| crystal | symmetry | method | entropy of lattice vibrations at 50 K [J/(mol K)] | entropy of lattice vibrations at 100 K [J/(mol K)] | entropy of lattice vibrations at 200 K [J/(mol K)] | entropy of lattice vibrations at 298 K [J/(mol K)] | entropy of lattice vibrations at 600 K [J/(mol K)] | entropy of lattice vibrations at 1000 K [J/(mol K)] | expt. |
|---|---|---|---|---|---|---|---|---|---|
| GaAl2Sb3 | Cc | r2SCAN+rVV10 | 29.4 | 76.2 | 151.8 | 204.6 | 304.8 | 380.4 | - |
| yttrium manganese aluminum sulfide Y3MnAlS7 | P6_3, no. 173 | DFT-r2SCAN | 28 | 101 | 241 | 343 | 541 | 692 | - |
| clinopyroxene MgCaGe2O6 | - | DFT-r2SCAN | 9 | 39 | 113 | 178 | 324 | 444 | - |
| Cs3B12H12Br | R-3m, no. 166 | DFT-r2SCAN | 84 | 168 | 280 | 378 | 655 | 930 | - |
| magnesium tin nitride MgSnN2 | Pna2_1, no. 33 | DFT-r2SCAN | 3.6 | 15.6 | 43.2 | 68.8 | 127.2 | 175.2 | - |
| intermetallic BaMn2Bi2 | I4/mmm, no. 139 | r2SCAN+rVV10 | 49.0 | 108.5 | 185.5 | 233.5 | 319.5 | 383.0 | - |
| UO2Cl2 | Pnma, no. 62 | DFT-r2SCAN | 21.5 | 56.0 | 113.5 | 154.0 | 233.0 | 294.5 | standard entropy 150.5 J/(mol K) (298.15 K) |
| palladium silicide Pd2Si | Pnma, no. 62 | DFT-r2SCAN | 9.9 | 31.8 | 69.3 | 95.7 | 145.5 | 183.3 | - |
| magnesium gallium tin nitride MgGa2SnN4 | I-42m, no. 121 | DFT-r2SCAN | 6.4 | 28.8 | 83.2 | 132.8 | 248.8 | 344.8 | - |
| Bi2HoO4Br | P4/mmm, no. 123 | DFT-r2SCAN | 28.8 | 80.0 | 164.8 | 228.8 | 356.8 | 456.0 | - |
| antifluorite K2Se | Fm-3m | r2SCAN+rVV10 | 20.4 | 55.5 | 101.7 | 130.5 | 182.4 | 220.5 | - |
| SiC2N6H12F6 | C2/m | r2SCAN+rVV10 | 38 | 103 | 224 | 335 | 602 | 853 | - |
| Ag3Fe(CN)6 | P-31m | DFT-r2SCAN | 80 | 168 | 307 | 416 | 638 | 818 | - |
| manganese rhodium phosphide MnRhP | P-62m, no. 189 | DFT-r2SCAN | 6.3 | 25.2 | 60.9 | 87.0 | 136.5 | 174.3 | - |
| platinum silicide Pt2Si | I4/mmm, no. 139 | DFT-r2SCAN | 11.1 | 33.9 | 71.4 | 97.5 | 147.6 | 185.1 | - |
| L12 FePt3 | Pm-3m | DFT-r2SCAN | 17.2 | 55.6 | 113.6 | 151.2 | 219.6 | 270.4 | - |
| Y2TeS2 | Immm, no. 71 | r2SCAN+rVV10 | 26.0 | 66.0 | 131.5 | 176.5 | 260.5 | 323.5 | - |
| calcium lanthanum rhodium oxide Ca3LaRhO6 | R-3c, no. 167 | DFT-r2SCAN | 16 | 62 | 164 | 248 | 421 | 557 | - |
| RuBaTeO6 | P312, no. 149 | DFT-r2SCAN | 18.9 | 55.8 | 126.9 | 188.1 | 322.2 | 431.1 | - |
| Mo3WTe2Se6 | P3m1, no. 156 | r2SCAN+rVV10 | 32 | 114 | 264 | 371 | 571 | 722 | - |
| BaCuO2 | Cmcm | DFT-r2SCAN | 10.0 | 32.8 | 75.2 | 107.2 | 171.6 | 221.2 | - |
| PdSeO3 | P2_1/m, no. 11 | r2SCAN+rVV10 | 10.5 | 31.0 | 70.5 | 104.0 | 178.0 | 238.5 | - |
| SnSO4 | Pnma | r2SCAN+rVV10 | 19.2 | 49.2 | 96.6 | 133.2 | 214.8 | 284.4 | standard entropy 138.3 J/(mol K) (298.15 K) |
| LiSO3Cl | C2/m, no. 12 | r2SCAN+rVV10 | 22.2 | 50.4 | 97.2 | 135.0 | 217.2 | 287.4 | - |
| TbH2Br | R-3m, no. 166 | r2SCAN+rVV10 | 10.0 | 30.8 | 61.2 | 83.2 | 132.0 | 176.4 | - |
| Hf2N2Se | P-3m1, no. 164 | DFT-r2SCAN | 9.5 | 37.0 | 84.5 | 121.0 | 198.0 | 259.0 | - |
| barium scandium sulfide BaSc2S4 | Cmcm, no. 63 | DFT-r2SCAN | 16.8 | 61.6 | 146.3 | 207.9 | 324.8 | 412.3 | - |
| Cu2Ba2SeSF2 | P4mm, no. 99 | DFT-r2SCAN | 46.4 | 120.0 | 231.2 | 304.8 | 440.8 | 541.6 | - |
| manganese tantalum sulfide MnTa4S8 | P6_3/mmc, no. 194 | DFT-r2SCAN | 27 | 94 | 229 | 335 | 547 | 710 | - |
| mercury zinc selenide HgZnSe2 | Pmn2_1, no. 31 | r2SCAN+rVV10 | 39.6 | 80.4 | 138.4 | 176.0 | 244.4 | 294.8 | - |
| UNaI4Cl2 | C2, no. 5 | r2SCAN+U | 110.4 | 211.2 | 335.2 | 411.2 | 548.8 | 650.4 | - |
| Sr2InHfO6 | P21/c | DFT-r2SCAN | 23 | 79 | 183 | 262 | 421 | 545 | - |